In the lab, EuGeS3 (P-1) shows a density of 4.25 g/cm³ (triclinic, calculated from X-ray cell).
Q: What does r2SCAN+rVV10 give for triclinic EuGeS3 (P-1)?
A: The hull distance is 6 meV/atom, the energy of cohesion is 4.39 eV per atom and the calculated density is 4.34 g cm⁻³.

Task: estimate the AM05 result for orthorhombic MgZn2S3 (Imm2).
Answer: mean atomic volume 20.5 Å^3/atom

Q: What does MACE-MPA-0 (machine-learned potential) give for Sr2PdLiAs2 (Pmmn)?
A: The v_t (polycrystal) is 2.294 km s⁻¹ and the elastic Debye temperature θ_D is 264.0 K.

Q: What does DFT-PBEsol give for monoclinic In3Ga3Al4P6As4 (Cm)?
A: The mean atomic volume is 22.7 Å^3/atom.

Task: estimate the r2SCAN+rVV10 result for a-Hf–Sr–La–O (19.7 at.% Hf, 13.2 at.% Sr, 5.8 at.% La and 61.3 at.% O) (remark: a learned potential made the glass).
Answer: Cahill-Pohl minimum thermal conductivity at 300 K 0.72 W/mK, Cahill–Pohl κ_min in the high-temperature limit 0.78 W/mK, longitudinal sound velocity v_l 4.23 km s⁻¹ and shear wave velocity 2.18 km s⁻¹

Q: What does r2SCAN+rVV10 give for Ba2CuAuP2 (P-6m2)?
A: The V_zz(Ba) is -7.41 ×10²¹ V/m², the η of the EFG at Ba is 0.00, the magnitude of C_Q(Ba) is 42.3 MHz, the highest ν_NQR(Ba) is 21.1 MHz, the V_zz(Cu) is 11.3 ×10²¹ V/m² and the η of the EFG at Cu is 0.00.

Task: estimate the DFT-r2SCAN result for TiSi on Si(111), with segregated Mo.
Answer: interfacial energy per unit area (γ_int) 1.11 J/m^2

Task: estimate the DFT-r2SCAN result for an O vacancy defect neighboring F incorporated on the O sublattice in alpha-aluminium oxide (R-3c).
Answer: E(+2/+3) - E_VBM 2.28 eV, E(+1/+2) - E_VBM 2.86 eV, E(0/+1) - E_VBM 5.90 eV and acceptor ionization energy (−1/0) 6.42 eV

Q: What does r2SCAN shifted to the HSE06 gap give for rhombohedral Na3NiRh3S8 (R-3m)?
A: The n_o(589 nm) is 3.93 and the index of refraction for c-polarized light (589 nm) is 2.83.

Q: What does DFT-r2SCAN give for Ca2Ag7 (Cmcm)?
A: The R at λ = 450 nm is 69 %, the R at λ = 550 nm is 81 %, the R at λ = 633 nm is 83 % and the R at λ = 650 nm is 84 %.

Q: What does HISS+SOC give for cubic CsK3AuCl3 (Pm-3m) (under biaxial strain of +3% in the (111) plane)?
A: The calculated min. direct gap is 4.503 eV.

Q: What does r2SCAN+rVV10 give for monoclinic CsNaLiSb (P21/m)?
A: The average electron effective mass is 0.23 mₑ.